{"compound": "ordered HfSe1.5S0.5", "space_group": "P-3m1", "system": "T/K = 300", "method": "r²SCAN+rVV10", "size of cubic forces relative to harmonic forces in per cent for classical thermal motion": 17, "percentage contribution of four-phonon processes to the scattering of heat-carrying phonons": 6, "percent of lattice heat conduction due to interband phonon tunneling": 3}
{"compound": "BaLi2O2", "space_group": "I41/amd", "method": "MACE-MPA-0 (machine-learned potential)", "B0 [GPa]": 56}
{"compound": "Al2P4Sr3", "space_group": "C2/c", "system": "La_Sr, Wyckoff site 4e at 0, 0.1, 0.25, growth conditions giving the lowest defect formation energy", "method": "r²SCAN with HSE06 band edges", "E_form at the VBM (q = +1) [eV]": -0.83, "E_form at the VBM (q = -1) [eV]": 3.20, "E_form at the VBM (q = -2) [eV]": 5.71}
{"compound": "RhCuZnGa", "space_group": "Pmmm", "method": "r2SCAN", "heat of formation [eV per atom]": -0.37}
{"compound": "Cs2Al2O(OH)6", "space_group": "Aea2", "method": "r2SCAN", "O–H nearest-neighbor distance [Å]": 0.96, "Al–O nearest-neighbor distance [Å]": 1.72, "Cs–O nearest-neighbor distance [Å]": 3.01}
{"compound": "IrNiRh2", "space_group": "P4mm", "method": "r2SCAN", "ρλ product along the least favorable axis [×10⁻¹⁶ Ω m²]": 5.65, "transport spin polarization [%]": -13}
{"compound": "B2Br15Tb10", "space_group": "P-1", "method": "r²SCAN+rVV10", "remark": "metallic, and in good metals electrons carry most of the heat", "B/G": 1.57, "vl [km/s]": 3.13, "transverse speed of sound [km/s]": 1.84, "average acoustic velocity [km/s]": 2.03, "Debye temperature (ΘD) [K]": 200, "κ_min [W/(m K)]": 0.41}
{"compound": "Rb2Np2TiS6", "space_group": "C2/m", "method": "r²SCAN+rVV10", "D(EF) with spin-orbit interaction [per eV per atom]": 0.36}